{"compound": "Ag2ZnGeSe4", "space_group": "I-42m", "method": "DFT (PBEsol)", "unit cell volume [Å³]": 387.4, "number of formula units Z": 2, "volume per atom [Å³]": 24.21}
{"compound": "CsY2Si2Te2", "space_group": "P-3m1", "method": "r2SCAN meta-GGA", "unit cell volume [Å³]": 207.0, "number of atoms in the cell": 7, "volume per atom [Å³]": 29.57}
{"compound": "Ti6ZnTe2", "space_group": "P-62m", "method": "r2SCAN meta-GGA", "unit cell volume (Z = 1) [Å³]": 161.4}
{"compound": "Sr2PdZn", "space_group": "R3m", "method": "DFT-LDA", "unit cell volume (hexagonal axes, Z = 3) [Å³]": 368.9}
{"compound": "PbS2", "space_group": "I4/mcm", "method": "ωB97X", "unit cell volume (Z = 4) [Å³]": 295.3}
{"compound": "Y5Ga2Pb13", "space_group": "Pmm2", "method": "r2SCAN meta-GGA", "unit cell volume [Å³]": 559.6, "number of formula units Z": 1}
{"compound": "Hf2Pd3Hg", "space_group": "P4mm", "method": "r2SCAN meta-GGA", "unit cell volume (Z = 1) [Å³]": 105.9}
{"compound": "Ca2MgAg5", "space_group": "I4/mmm", "method": "r2SCAN meta-GGA", "unit cell volume (16 atoms) [Å³]": 338.9}
{"compound": "Al2Se3", "space_group": "P6_1", "method": "DFT (PBEsol)", "unit cell volume (Z = 6) [Å³]": 725.1, "volume per atom [Å³]": 24.17}
{"compound": "CsSnCl3", "space_group": "R3c", "method": "r2SCAN meta-GGA", "unit cell volume (hexagonal axes, 30 atoms) [Å³]": 1061}
{"compound": "hcp Ga", "space_group": "P6_3/mmc", "method": "MACE-MPA-0 (machine-learned potential)", "unit cell volume [Å³]": 37.87, "number of atoms in the cell": 2}
{"compound": "cristobalite-type BPO4", "space_group": "I-4", "method": "r2SCAN meta-GGA", "unit cell volume [Å³]": 125.9, "number of formula units Z": 2}
{"compound": "WMo6C7", "space_group": "P-6m2", "method": "MACE-MPA-0 (machine-learned potential)", "unit cell volume (Z = 1) [Å³]": 143.8, "volume per atom [Å³]": 10.27}
{"compound": "ZrW2", "space_group": "Fd-3m", "method": "DFT (PBEsol)", "unit cell volume (Z = 8) [Å³]": 434.9}
{"compound": "LaBiO2Te", "space_group": "Cmcm", "method": "r2SCAN+rVV10", "unit cell volume [Å³]": 420.4, "number of atoms in the cell": 20}
{"compound": "Ti5Se4", "space_group": "I4/m", "method": "PET-MAD-S 1.6 (machine-learned potential)", "unit cell volume (18 atoms) [Å³]": 327.4}
{"compound": "ordered Ba0.5Ca0.5TiO3", "space_group": "Amm2", "method": "r2SCAN meta-GGA", "unit cell volume (20 atoms) [Å³]": 245.0}
{"compound": "Ca2PdB2N2", "space_group": "Immm", "method": "r2SCAN meta-GGA", "unit cell volume [Å³]": 193.2, "number of atoms in the cell": 14}
{"compound": "GdScS3", "space_group": "Pnma", "method": "vdW-DF3-opt2", "unit cell volume [Å³]": 421.8, "number of formula units Z": 4, "volume per atom [Å³]": 21.09}
{"compound": "AuO(OH)", "space_group": "P-1", "method": "r2SCAN meta-GGA", "unit cell volume [Å³]": 93.44, "number of atoms in the cell": 8}
{"compound": "Sc3HfAu4", "space_group": "R-3m", "method": "r2SCAN meta-GGA", "unit cell volume (hexagonal axes) [Å³]": 466.6, "number of formula units Z": 3}
{"compound": "InGaAl4As4Sb2", "space_group": "Cm", "method": "PET-OMat-S+D3(BJ) (machine-learned potential)", "unit cell volume (24 atoms) [Å³]": 613.5}
{"compound": "LiCuAl2", "space_group": "P-3m1", "method": "DFT (PBEsol)", "unit cell volume [Å³]": 74.37, "number of atoms in the cell": 4}
{"compound": "NaLaHfTiO6", "space_group": "F-43m", "method": "LAK", "unit cell volume [Å³]": 512.7, "number of atoms in the cell": 40}